compound & space group & case & functional & remark & result \\
\hline
1L-WSeS/1L-HfSSe & - & - & r2SCAN+rVV10 & - & binding energy per unit area 15.64 meV Å⁻²; vertical distance between the layers 3.456 angstrom; interface dipole -0.017 eV \\
SbI3Br2Cl6 & P-1 & - & r2SCAN+rVV10 & - & electron effective mass 2.70 m₀ \\
TiAuAl & Immm & - & MACE-MPA-0 (machine-learned potential) & - & VRH shear modulus G 47.54 GPa; Young's modulus E in the Hill approximation 125.3 GPa; energy difference ΔE with respect to the F4̄3m phase -109.9 meV per atom; Poisson's ratio νH in the Hill approximation 0.317; longitudinal wave speed cL in a polycrystal 4.413 km s⁻¹; polycrystalline transverse sound velocity 2.282 km s⁻¹ \\
Fe3(PO4)2·8H2O & C2/m & - & r2SCAN+U+rVV10 & - & C46 -0.7 GPa \\
CsIn₇S₉ & No. 59 & at 600 K & r2SCAN+rVV10 & - & median velocity of phonons carrying heat along the best-conducting direction 1.2 km s⁻¹; κ-weighted median phonon lifetime for transport along the most conductive direction 2.7 ps \\
Co₂AlSi₂(011̄1) [P3̄m1] deposited on ScAl₃N₄(010) [Cm] [wurtzite (11-20)] & - & - & r2SCAN+rVV10 & this method failed a lab check: work of separation & ideal work of separation 2.11 J/m^2 \\
NdZnB₅O₁₀ & No. 14 & - & DFT-r2SCAN & - & formation enthalpy -2.72 eV atom⁻¹ \\
CaPt₆CuB₂ & No. 191 & - & DFT-r2SCAN & - & average net Bader charge per Ca atom 1.42 e; average net Bader charge per Pt atom -0.44 e; average net Bader charge per Cu atom 0.29 e; average net Bader charge per B atom 0.46 e \\
Sc2Co5NiB2 & P4/mbm & - & DFT-r2SCAN & - & ρλ figure of merit along the worst transport axis 29.4 ×10⁻¹⁶ Ω m²; transport spin polarization 33 % \\
Zn₃BeSe₄ & No. 215 & selenium-site vacancy (V_{Se}) & r2SCAN with HSE06 band edges & - & zero-phonon line for hole capture in charge state +1 1.74 eV; relaxation energy E_rel (hole capture, initial charge +1) 1.15 eV; mean phonon energy of the q → q + 1 hole-capture transition with q = +1 15 meV; HR factor S, lower limit (h⁺ capture, charge state +1) 75.9; crossing-point barrier for nonradiative multiphonon hole capture by the center in charge state +1 0.08 eV; vertical emission energy for radiative hole capture by the +1 state 0.60 eV \\
Ag₃Bi₃AlS₈ & No. 166 & - & DFT-r2SCAN & - & electric field gradient Vzz at Al -0.15 ×10²¹ V/m²; Al-site field-gradient asymmetry parameter 0.00; Al quadrupolar coupling constant CQ (absolute value) 0.538 MHz; highest Al NQR frequency 0.161 MHz \\
Y₄Ni₃C₅(001) slab & No. 12 & no spin & DFT-r2SCAN & - & workfunction 2.39 eV \\
Sc₃GaAl₂N₆ & No. 164 & - & PET-OMAD-S (machine-learned potential) & - & frequency of the lowest Γ-point optical mode (negative values denote imaginary frequencies) 96.07 1/cm; average κL at 300 K 11.64 W/m-K; basal-plane (⊥ c) lattice thermal conductivity at T = 300 K 12.75 W/m-K; c-axis lattice thermal conductivity at 300 K 9.419 W/m-K; Tr(κL)/3 at 300 K with zero isotopic mass variance 11.68 W/m-K \\
TlCrRuO₆ & No. 149 & - & r2SCAN+SOC & - & anisotropy constant K 1.15 MJ/m³; magnetocrystalline anisotropy energy 0.38 meV per magnetic atom \\
SrCo4Al8 & I4/mmm & - & DFT-r2SCAN & - & wavelength of the reflectance dip 550 nm; minimum reflectance of the dip 45 % \\
CaIrO3-type NaZnF₃ & - & - & DFT-r2SCAN & - & ΔE_hull 13 meV per atom; cohesive energy per atom 3.79 eV atom⁻¹; density ρ 4.28 g cm⁻³ \\
CuFe2GeC2O4F12 & P-1 & - & r2SCAN+rVV10 & - & net magnetization per magnetic atom after relaxation of the spin directions 0.33 Bohr magnetons \\
Pd₂In₂O₇ pyrochlore & - & at 600 K & DFT-r2SCAN & - & frequency below which phonons contribute 50% of κL in 100 nm grains 74 1/cm; frequency below which phonons contribute 90% of κL in 100 nm grains 277 1/cm \\
CsCa(N₃)₃·H₂O & No. 2 & - & DFT-r2SCAN & - & ΔE_hull 206 meV per atom; cohesive energy per atom 4.20 eV atom⁻¹; density ρ 2.49 g cm⁻³ \\
Ba₃Pt₂Sb₃ & No. 63 & - & r2SCAN+rVV10 & - & volume per atom 31.2 Å3/atom \\
marcasite-type RuAs₂ & No. 58 & - & HSE06, of the electrons alone, at long wavelengths & - & n_max − n_min 0.490; refractive index 4.061 \\
ZrTi₂AgN & No. 123 & +1% uniaxial strain along [110] & DFT-HSE06 & - & computed band gap Eg 0.00 eV \\
Ba2SrZn2Ge2 & R-3m & - & r2SCAN+rVV10 & metallic, and in good metals electrons carry most of the heat & B/G 2.46; vl 3.14 km s⁻¹; transverse sound velocity 1.61 km s⁻¹; mean acoustic wave velocity 1.81 km s⁻¹; Debye temperature 170 K; κ_min 0.35 W/m-K \\
BeSiAsP & No. 24 & oxygen at the arsenic position (O_{As}), in the growth that favours it most & r2SCAN with HSE06 band edges & - & defect formation energy ΔHD,q (q = +1, EF = EV) 2.41 eV; defect formation energy ΔHD,q (q = 0, EF = EV) 3.40 eV; defect formation energy ΔHD,q (q = -1, EF = EV) 4.54 eV \\
W₂RhPt₂ & No. 12 & - & DFT-r2SCAN & - & computed band gap Eg 0.00 eV \\
Sc₆GeTe₃S₂ & No. 12 & - & DFT-r2SCAN & - & number of 3d electrons per scandium atom in filled states 1.9; occupied Sc 3d band center relative to the Fermi level -2.85 eV; number of 4s electrons per germanium atom in filled states 1.4; occupied Ge 4s band center relative to the Fermi level -8.99 eV; number of 4p electrons per germanium atom in filled states 3.4; occupied Ge 4p band center relative to the Fermi level -2.39 eV \\
YPdAu₄ & No. 160 & - & DFT-r2SCAN & - & density of states at the Fermi energy including spin-orbit interaction 0.49 per eV per atom \\
Ag3Sc2SnSe6 & C2/m & 119Sn Mössbauer spectrum & DFT-r2SCAN & - & Sn Mössbauer isomer shift with respect to CaSnO₃ or SnO₂ 2.86 mm/s; nuclear quadrupole splitting of Sn 0.03 mm/s; electric field gradient Vzz at Sn -0.35 ×10²¹ V/m²; Sn-site field-gradient asymmetry parameter 0.82 \\
SrPtSn₃ & No. 107 & wavelength: 827, thickness: 10 & DFT-r2SCAN & - & CIE 1976 colour parameter b* -1; chroma 1; solar absorptance of a flat surface 41 %; daylight transmittance at a film thickness of 10 nm 21 %; width of the energy window where the principal components of Re ε differ in sign 0.00 eV; reflectance difference between polarizations at 827 nm 10 points \\
Na₃Rh₃SnO₈ & No. 166 & - & DFT-r2SCAN & - & n-type DOS effective mass 2.0 m₀; effective conduction band density of states (300 K) 6.9e+19 cm⁻³; energy difference between the first and second conduction bands 0.30 eV; effective mass of a hole (m*h) 3.1 m₀; mdh* 6.4 m₀; Nv at 300 K 4.1e+20 cm⁻³ \\
MgTa₂S₄ & No. 44 & - & TPSSh & - & computed Eg (direct) 0.969 eV \\
KTP-type KGeO(PO₄) & - & interstitial potassium (Kᵢ), in the growth that favours it most & r2SCAN with HSE06 band edges & further charges may be stable & defect formation energy ΔHD,q (q = +1, EF = EV) -1.92 eV \\